First-principles data

r2SCAN meta-GGA gives Co6IrPd (P-6m2) a volume of 11.8 Å³ per atom.

r2SCAN meta-GGA gives Y2MgNi2 (P4/mbm) a calculated band gap of 0.00 eV.

r2SCAN meta-GGA predicts that CePtSi (Pnma) has a net moment of 0.00 μB per atom.

As measured, unstrained ZnSe (zincblende, F-43m) has an electron mass of 0.14 m_e (300 K). DFT-LDA predicts that zinc-blende ZnSe (F-43m) (+2% uniaxial strain along [001], other dimensions held) has a mean electron mass of 0.08 electron masses.

PET-OMAD-S (machine-learned potential) predicts that CaSnNP (R3m) has a lowest optical phonon at the zone centre (negative if imaginary) of 98.55 cm⁻¹.

r2SCAN meta-GGA predicts that lanthanum oxyselenide (P-3m1) has a density of 6.20 g/cm³, an energy above competing phases of -117 meV/atom and a cohesive energy of 6.61 eV/atom.

DFT (PBE) predicts that Hf3NbC4 (Pm-3m) (remark: doubtful: it includes the strain energy of another functional's geometry) has an energy of mixing from HfC and NbC in the Fm-3m structure of -8.536 meV/atom.

r2SCAN meta-GGA predicts that Y2Ni2Ga (Immm) has a resistivity at 300 K of 30.7 μΩ cm.